First-principles data

## La3PdZn2 [P4/mmm]
r2SCAN results
absorption of a small sphere in water (400 to 700 nm): 21 μm²/μm³
absorption of a small sphere in water (700 to 1350 nm): 5.6 μm²/μm³

## Sr2CaTeO6 [P21/c], (010) surface, ending in O over O and SrO
r2SCAN results
filled surface states above valence top: 1.38 eV
empty surface states below conduction bottom: 1.29 eV
tensile surface stress averaged over directions: 0.3 N/m

## Mg₂Hf₂Rh₃ [R3̄m, rhombohedral]
r2SCAN results
nearest neighbours (Hf–Rh): 2.64 Å
nearest neighbours (Mg–Rh): 2.72 Å

## Zr₃Ni₂AuAl₃ [P6̄2m, hexagonal]
r2SCAN results
field gradient Vzz (Zr): 6.52 ×10²¹ V/m²
field gradient's asymmetry (Zr): 0.96
quadrupole coupling size (Zr): 27.7 MHz
highest NQR line (Zr): 7.38 MHz
field gradient Vzz (Ni): 1.12 ×10²¹ V/m²
field gradient's asymmetry (Ni): 0.00

## Ti₂Sn(001) surface [I4/mmm, tetragonal], 9.0 Å film
HSE06 results
remark: doubtful: it includes the strain energy of another functional's geometry
surface energy: 2.74 J/m²

## Ca₃IrSi₃ [Cmcm, orthorhombic]
anisotropic Eliashberg theory in r²SCAN results
superconducting temperature by anisotropic Eliashberg theory in r2SCAN: 0.1 K

## Ga₄AlN₅ [I4̄, tetragonal]
PBEsol results
transverse speed of sound in a polycrystal: 4.398 km/s
elastic Debye temperature: 650.9 K

## Ta₂NiP [P2₁/m, monoclinic]
r2SCAN results
unscreened plasma energy of free electrons: 3.65 eV
least unscreened plasma energy over polarisations: 2.95 eV
lowest plasmon: 21.16 eV
sunlight absorbed by an opaque piece: 46 %
daylight through a 10 nm film: 22 %
width of hyperbolic range: 0.00 eV

## Ta2NbMo [Fm-3m]
r2SCAN results
interband ε2 (0.5 eV): 35
interband ε2 (0.75 eV): 15
interband ε2 (1 eV): 10
interband ε2 (1.25 eV): 13
interband ε2 (1.5 eV): 20
interband ε2 (2 eV): 15

## CsScSn₂F₈ [P1̄, triclinic]
HSE06 results
calculated least direct gap: 4.35 eV
calculated band gap with spin-orbit coupling: 4.05 eV
calculated least direct gap with spin-orbit coupling: 4.32 eV

## Ga7Te10 [R32]
HSE06 results
undoped Seebeck coefficient with scattering by density of states (900 K): -369 μV/K

## Li₃H₃I₂ClBr₃ [Cm, monoclinic]
HSE06+BSE results
binding energy of the lowest direct exciton: 1.462 eV
energy of the lowest bright exciton: 4.005 eV
refractive index at 589 nm with excitons: 1.944

## LaGa₄Am₃O₁₂ [Pm, monoclinic]
r2SCAN results
field gradient Vzz (La): 14.8 ×10²¹ V/m²
field gradient's asymmetry (La): 0.59
quadrupole coupling size (La): 73.5 MHz
highest NQR line (La): 15.2 MHz

## C₈HN₄O₂Rb [P2₁/c, monoclinic]
r²SCAN+rVV10 shifted to the HSE06 gap results
refractive index at 589 nm (at 34° from a): 1.53
refractive index at 589 nm (along b): 2.14
refractive index at 589 nm (at 28° from c): 2.80

## Ba2CuMoO6 [C2]
r²SCAN+U results
mean Bader charge (Ba): 1.63 e
mean Bader charge (Cu): 1.19 e
mean Bader charge (Mo): 2.86 e
mean Bader charge (O): -1.22 e

## Mn₃Co₄Ge [I4/mmm, tetragonal], +1.6% biaxial strain in the (100) plane, other dimensions held
r2SCAN results
magnetic moment: 1.64 μB per atom

## LaPd₂Al₂ [P4/nmm, tetragonal]
r2SCAN results
calculated band gap: 0.00 eV

## Ba₂TeS [R3̄m, rhombohedral]
r²SCAN+rVV10 results
energy above hull: 31 meV/atom
cohesive energy: 4.76 eV/atom
density: 4.80 g/cm³
formation energy with spin-orbit coupling: -2.247 eV/atom

## Mg₁₆GaAl₁₂ [I4̄3m, cubic]
r2SCAN results
electrons per atom (filled shells, Ga 4s): 1.6
band centre from the Fermi level (filled shells, Ga 4s): -4.85 eV
electrons per atom (filled shells, Ga 4p): 1.9
band centre from the Fermi level (filled shells, Ga 4p): -4.20 eV
electrons per atom (filled shells, Al 3p): 3.0
band centre from the Fermi level (filled shells, Al 3p): -3.27 eV

## barium calcium tungstate [I4/m, tetragonal], hole transport
r²SCAN with spin–orbit coupling results
Seebeck coefficient at 300 K (doping 1e+18 per cm³): 786 μV/K
Seebeck coefficient at 300 K (doping 1e+19 per cm³): 588 μV/K
Seebeck coefficient at 300 K (doping 1e+20 per cm³): 389 μV/K
Seebeck coefficient at 300 K (doping 1e+21 per cm³): 194 μV/K

## chalcopyrite ZnSiSb₂, Al_Zn defect, in the growth that favours it most
r²SCAN+rVV10 with HSE06 band edges results
formation energy with Fermi level at valence band top (charge +1): 0.21 eV
formation energy with Fermi level at valence band top (charge 0): 1.38 eV
formation energy with Fermi level at valence band top (charge -1): 2.84 eV

## Pm-3m PrHg(100) on Pca21 Bi2MoO6(100)
r²SCAN+rVV10 results
remark: this method failed a lab check: work of separation
work of separation: 3.49 J/m²

## AgInSbS4 [Imma]
r2SCAN results
nearest neighbours (Ag–S): 2.50 Å
nearest neighbours (In–S): 2.62 Å
nearest neighbours (Sb–S): 2.64 Å

## CsMgZn₃As₃ [Pmm2, orthorhombic]
PBEsol results
remark: doubtful: the gap is so narrow that the bands may be inverted
hole mass (harmonic mean over directions): 0.250 m_e